First-principles data

Crystal & Symmetry & Method & Remark & Result \\
\hline
LaNb7O19 & P321 & HSE06 & - & unit cell volume 673.4 Å³; number of atoms in the cell 54 \\
rock-salt tin telluride & Fm-3m & r2SCAN+rVV10 & - & unit cell volume 253.5 Å³; number of formula units Z 4 \\
W2TiO7 & Pnna & r2SCAN+U+rVV10 & - & unit cell volume (40 atoms) 446.8 Å³ \\
ZrWS4 & P-6m2 & PBE+D3(BJ) & - & cell volume 115.7 Å³; number of formula units Z 1 \\
FeZr(PO4)3 & Pna21 & r2SCAN+U & - & cell volume 970.4 Å³; number of formula units Z 4 \\
Ag5CsTe3 & P4_2/mnm & vdW-DF3-opt2 & - & cell volume V (Z = 4) 968.4 Å³; volume per atom 26.90 Å³ \\
LiMgGeO2(BO3) & Pbam & r2SCAN+rVV10 & - & unit-cell volume 315.7 Å³; number of atoms in the cell 36; volume per atom 8.770 Å³ \\
Ge4Si3C & Pm & GFN1-xTB (tight binding) & doubtful: it relaxed to a cell whose proportions differ from the given one's by over 8% & unit cell volume (8 atoms) 163.8 Å³; volume per atom 20.48 Å³ \\